Computed values

crystal & space group & case & theory & result \\
\hline
tetragonal BaMgRh & No. 129 & - & DFT-r2SCAN & Ba 5d PDOS at EF (states/eV/Ba atom) 0.63; Rh 4d PDOS at EF (states/eV/Rh atom) 0.34 \\
tetragonal Li2HgSiO4 & No. 121 & - & r²SCAN, without spin-orbit coupling, averaged at 300 K & ⟨mh*⟩ 1.57 m_0 \\
Ho on InAs(110) & - & - & DFT-r2SCAN & specific interface energy γi -3.38 J/m² \\
orthorhombic BaBr2 & Pnma & on the r2SCAN+rVV10 structure & G₀W₀@r²SCAN & calculated direct band gap 6.78 eV \\
AlIn3P2AsSb & P1 & +2% uniaxial strain along [010] & DFT-HSE06 & calculated smallest direct gap 1.117 eV; strain energy per atom 2.098 meV per atom; uniaxial stress (+ tensile, − compressive) 1.273 GPa \\
monoclinic PdPoCl2 & No. 11 & - & r²SCAN+rVV10 & E_above_hull 0.0 meV per atom; cohesive energy of the solid 3.07 eV per atom; D_calc 6.65 g/cc; heat of formation with spin-orbit effects included -0.647 eV per atom \\
tetragonal SrMg2InSn & No. 107 & - & DFT-r2SCAN & In 5s electron count per atom (filled states) 1.5; barycentre of the filled part of the In 5s band referenced to the Fermi energy -5.83 eV; In 5p electron count per atom (filled states) 3.3; barycentre of the filled part of the In 5p band referenced to the Fermi energy -1.97 eV; Sn 5s electron count per atom (filled states) 1.6; barycentre of the filled part of the Sn 5s band referenced to the Fermi energy -7.65 eV \\
rhombohedral GaInSSe & No. 160 & - & DFT-r2SCAN & lowest optical-branch frequency at the BZ center (negative for an imaginary mode) -37.40 cm^-1 \\
tetragonal Cs2PtH4 & No. 136 & - & DFT-r2SCAN & CBM effective mass 1.60 m_0 \\
orthorhombic Al3BP3Sb & No. 38 & - & DFT-PBEsol & average volume per atom 19.9 Å3/atom \\
cubic PrFe4P12 & No. 204 & - & BEEF-vdW & aggregate shear modulus 117 GPa; isotropic Young's modulus 279 GPa; aggregate Poisson's ratio 0.190; stiffness matrix element C11 313 GPa; stiffness matrix element C12 68.2 GPa; stiffness matrix element C13 68.2 GPa \\
tetragonal ordered Mg0.5Cd0.5Te & No. 115 & 1 GPa & DFT-r2SCAN & change in cell volume -2.378 % \\
tetragonal RhAl5 & No. 140 & - & DFT-r2SCAN & electric field gradient (EFG) Vzz at rhodium nuclei 2.36 ×10²¹ V/m²; rhodium electric field gradient (EFG) asymmetry parameter 0.00 \\
orthorhombic MgHg4STe4 & No. 44 & -3% strain along the [001] axis, no transverse cell relaxation & DFT-r2SCAN & mean distance to the closest neighbouring atom 2.715 Å; minimum first-shell distance around Hg 2.628 Å; first-shell Hg bond distance (max.) 2.819 Å \\
tetragonal AgHg2GaS4 & No. 121 & Nd_Hg, at the chemical potential limit most favorable to the defect & r²SCAN with HSE06 band edges & ΔHf (EF = E_VBM + Eg/2) 0.63 eV \\
tetragonal Ca5Si2P & No. 140 & - & DFT-r2SCAN & electric field gradient (EFG) Vzz at silicon nuclei 3.61 ×10²¹ V/m²; silicon electric field gradient (EFG) asymmetry parameter 0.40; electric field gradient (EFG) Vzz at phosphorus nuclei 0.75 ×10²¹ V/m²; phosphorus electric field gradient (EFG) asymmetry parameter 0.00 \\